DFT results

Compound; Symmetry; Case; Method; Remark; Result
FeNiSb2Zr2; I-42d, tetragonal; calculated at 600 K; r²SCAN; -; "median mean free path (MFP) of heat-conducting phonons 21 nm; κ-weighted median phonon speed 2.9 km/s; median relaxation time of heat-carrying phonons 6.3 ps"
ScNi2B2C; I4/mmm; (112) surface, no spin; r²SCAN; -; specific surface energy 1.80 J m⁻²
K3Tl3Bi2; Cmcm; -; r2SCAN+rVV10; -; "modulus of elasticity in shear 7 GPa; elastic modulus 19 GPa"
Mn10PbSi; C2/m, monoclinic; -; HSE12s; doubtful: it relaxed to a cell whose proportions differ from the given one's by over 8%; "electronic DOS in a window of about ±0.4 eV centered on the Fermi energy 0.355 states/eV per atom; spin polarization ratio near the Fermi energy -32.45 %; maximum spin magnetic moment on a single atom 4.566 Bohr magnetons"
AlB2N2P; I-4m2, tetragonal; uniaxial [001] strain of +3%, laterally clamped; HSE06; -; theoretical bandgap energy 2.24 eV
AgAl3Ni2(11-20); P3m1, trigonal; film thickness 6.9 Å; GGA-PBEsol; -; specific surface energy 1.49 J m⁻²
MnTiF6·6H2O; R-3; -; HSE06; -; magnitude of the largest Mn magnetic moment within atomic spheres 4.31 Bohr magnetons
perovskite BaO3Sn; -; -; HSE06; -; magnetization M 0.00 μ_B/atom
Bi3CeIr4O14(11-20); R-3m, rhombohedral; -; r²SCAN; -; specific surface energy 1.33 J m⁻²
amorphous tin-germanium-tellurium (12 at.% Sn, 25 at.% Ge and 63 at.% Te); -; -; r2SCAN+rVV10; "a learned potential made the glass; this method failed its lab check; its conductivities tend to be low"; "harmonic Allen-Feldman heat conductivity at 300 K 0.150 W/m·K; D_th at 300 K 0.123 mm²/s"
AgBa4N; P2_1/c, monoclinic; -; r²SCAN; -; "plasma energy ħω_p 0.97 eV; Fermi-surface rms average of v_F 1.77 ×10⁵ m/s; ρ·λ 98.7 ×10⁻¹⁶ Ω m²; lowest Drude plasma frequency 0.84 eV; ω_p,max 1.04 eV; figure of merit ρλ along the optimal transport axis 86.0 ×10⁻¹⁶ Ω m²"
tetragonal C2La; -; -; r²SCAN; -; "superconducting energy gap 0.19 meV; superconducting gap spread 39 %; London magnetic penetration depth 42 nm; coherence length 610 nm; Sommerfeld constant γ including the electron-phonon factor (1 + λ) 3.4 mJ/(K² mol of formula units); spin-summed Fermi-level DOS 0.33 per eV per atom"
cubic FeNi3(110)/cubic HfO2(110) interface; -; -; r2SCAN+rVV10; -; "minimum distance across the interface d_min 1.93 Å; interface dipole Δ 1.06 eV"
C10H10O2S2; P2_1, monoclinic; -; r2SCAN+rVV10; -; "average atomic basin volume of carbon from Bader analysis 10.7 Å³; average atomic basin volume of hydrogen from Bader analysis 6.1 Å³; average atomic basin volume of oxygen from Bader analysis 17.8 Å³; average atomic basin volume of sulfur from Bader analysis 16.8 Å³"
Al3Ca2Pt4Sn; P-4m2, tetragonal; -; r²SCAN; -; "absorptive part of the interband relative permittivity at 3 eV 6.6; absorptive part of the interband relative permittivity at 5 eV 6.3"
AgInMg2S4; I-42m, tetragonal; Sr substitutional on Ag, under the most favorable growth conditions for the defect; r2SCAN with HSE06 band edges; further charges may be stable; formation energy with the Fermi level at midgap 1.17 eV